Computed values

Formula, Symmetry, Theory, Result, measured
Al₅Fe₂Ti, "I4/mmm, #139", r2SCAN, magnetic ordering (Curie) temperature 604 K; T_MF 1300 K; Curie–Weiss θ 1300 K; energy width of the spin-wave spectrum 461 meV, -
CrY₂LiO₆, "P2₁/c, #14", r2SCAN+U, magnetic ordering (Curie) temperature 32 K; T_MF 42 K; Curie–Weiss θ 42 K; energy width of the spin-wave spectrum 35 meV; quadratic spin-wave dispersion coefficient 94 meV Å²; exchange stiffness 0.35 pJ/m, -
Sn₂Y₅Sb₂, "Cmce, #64", r2SCAN, magnetic ordering (Curie) temperature 74 K; T_MF 89 K; Curie–Weiss θ 88 K; energy width of the spin-wave spectrum 309 meV, -
Cr₂ZnSe₄, "Fd3̄m, #227", r2SCAN, magnetic ordering (Curie) temperature 86 K; T_MF 193 K; Curie–Weiss θ 193 K; energy width of the spin-wave spectrum 56 meV, Curie-Weiss temperature = 115 K (spinel)
BaMnV2O8, P-3, r2SCAN+U, magnetic ordering (Curie) temperature 11 K; T_MF 21 K; Curie–Weiss θ 21 K; energy width of the spin-wave spectrum 5.4 meV; quadratic spin-wave dispersion coefficient 5.7 meV Å²; exchange stiffness 0.04 pJ/m, -
titanium(III) bromide, "P1̄, #2", r2SCAN+U+rVV10, magnetic ordering (Curie) temperature 8.5 K; T_MF 15 K; Curie–Weiss θ 15 K; energy width of the spin-wave spectrum 12 meV; quadratic spin-wave dispersion coefficient 17 meV Å²; exchange stiffness 0.06 pJ/m, -
cubic perovskite barium ruthenium trioxide, -, r2SCAN, magnetic ordering (Curie) temperature 403 K; T_MF 681 K; Curie–Weiss θ 681 K; energy width of the spin-wave spectrum 513 meV, "Curie temperature = 60 K (cubic perovskite, synthesised at 18 GPa)"
MnV₃Zr₂, "R3̄m, #166", r2SCAN, magnetic ordering (Curie) temperature 620 K; T_MF 1160 K; Curie–Weiss θ -1710 K; energy width of the spin-wave spectrum 569 meV, -